film of Ti3AlN(110) [Pm-3m] on CaSnO3(001) [Pnma]
functional: r²SCAN+rVV10 with HSE06 band edges
remark: this method failed a lab check: a barrier's change between two metals on one substrate
electron barrier height: 0.10 eV
hole barrier height: 4.10 eV

Pd(111)/1L MoSe2 contact
functional: r²SCAN+rVV10 with HSE06 band edges
remark: this method failed a lab check: a barrier's change between two contacts, against spectra
electron barrier height: 1.03 eV
hole barrier height: 0.775 eV

Nb(100)/1L MoS2 contact
functional: r²SCAN+rVV10 with HSE06 band edges
remark: the sheet didn't stay whole; this method failed a lab check: a barrier's change between two contacts, against spectra
electron barrier height: 0.826 eV
hole barrier height: 1.252 eV

Fm-3m Ag(111) on Fd-3m Gd2Sn2O7(110)
functional: r²SCAN+rVV10 with HSE06 band edges
remark: this method failed a lab check: a barrier's change between two metals on one substrate; 4f levels left out
electron barrier height: 1.74 eV
hole barrier height: 2.81 eV

P63/mmc Be(0001) on P21/m V2O5(001)
functional: r²SCAN+rVV10 with HSE06 band edges
remark: this method failed a lab check: a barrier's change between two metals on one substrate
electron barrier height: 0.29 eV
hole barrier height: 2.54 eV

Si(111) covered by TiRu
functional: r²SCAN with HSE06 band edges
remark: this method failed its lab check
electron barrier height: 0.21 eV
hole barrier height: 0.90 eV

film of TiN(100) [Fm-3m] on MnTe(10-10) [P63/mmc]
functional: r²SCAN+rVV10 with HSE06 band edges
remark: this method failed a lab check: a barrier's change between two metals on one substrate
electron barrier height: 0.23 eV
hole barrier height: 0.84 eV

BeTe(110) covered by VSi2
functional: r²SCAN with HSE06 band edges
remark: this method failed a lab check: a barrier's change between two contacts on one III–V crystal; this method failed a lab check: a barrier's change between two nitrides or other such compounds on Si or Ge
electron barrier height: 1.72 eV
hole barrier height: 0.688 eV

Pnma SrRuO3(101) on Fd-3m La2Sn2O7(100)
functional: r²SCAN+rVV10 with HSE06 band edges
remark: this method failed a lab check: a barrier's change between two metals on one substrate
electron barrier height: 1.66 eV
hole barrier height: 2.78 eV

film of Y4C5(100) [Pbam] on CaS(100) [Fm-3m]
functional: r²SCAN+rVV10 with HSE06 band edges
remark: this method failed a lab check: a barrier's change between two metals on one substrate
electron barrier height: 0.223 eV
hole barrier height: 3.17 eV

amorphous Hf0.7Tb0.3O1.85 on top of GaN
functional: r²SCAN with hybrid band edges
remark: a learned potential made the glass; this method failed a lab check: barrier for electrons; 4f levels left out
electron injection barrier: 1.765 eV

film of TiRu(110) [Pm-3m] on Bi4Si3O12(110) [I-43d]
functional: r²SCAN+rVV10 with HSE06 band edges
remark: this method failed a lab check: a barrier's change between two metals on one substrate
electron barrier height: 2.00 eV
hole barrier height: 2.83 eV

6H-SiC(000-1) covered by MoRh3
functional: r²SCAN with HSE06 band edges
remark: this method failed its lab check
electron barrier height: 2.03 eV
hole barrier height: 0.88 eV

GaN(10-10) covered by Nb4N5
functional: r²SCAN with HSE06 band edges
remark: this method failed its lab check
electron barrier height: 0.66 eV
hole barrier height: 2.49 eV

c-BN(001) covered by WB
functional: r²SCAN with HSE06 band edges
remark: this method failed its lab check
electron barrier height: 2.74 eV
hole barrier height: 3.05 eV

monolayer MoSSe (Se side down) on TiC(100)
functional: r²SCAN+rVV10 with HSE06 band edges
remark: this method failed a lab check: a barrier's change between two contacts, against spectra
electron barrier height: 0.93 eV
hole barrier height: 1.017 eV